DFT results

La2SiN2S2 (space group C222_1, no. 20) / r2SCAN+rVV10 / volume of the unit cell (28 atoms) 544.3 Å³
Hg2Zn3Se2STe2 (space group Cm, no. 8) / r2SCAN / conventional cell volume 535.0 Å³ / number of atoms in the cell 20 / volume per atom 26.75 Å³
Zn3Ga (space group P63/mmc) / r2SCAN / unit-cell volume (Z = 2) 124.6 Å³
ordered AlP0.5As0.5 (space group P-6m2, no. 187) / r2SCAN / unit cell volume 68.00 Å³ / number of atoms in the cell 4
HgZnSSe (space group R3m) / Stillinger-Weber (force field) / unit cell volume (hexagonal axes) 288.1 Å³ / number of atoms in the cell 12 / volume per atom 24.01 Å³
Mg2Si2P3Bi (space group C2, no. 5) / PBEsol / volume of the unit cell 368.0 Å³ / number of formula units Z 2
Ti4InGeC2 (space group P-6m2, no. 187) / r2SCAN / unit cell volume 113.3 Å³ / number of formula units Z 1
SrMgPF (space group R-3m, no. 166) / r2SCAN / unit-cell volume (hexagonal axes) 994.1 Å³ / number of atoms in the cell 48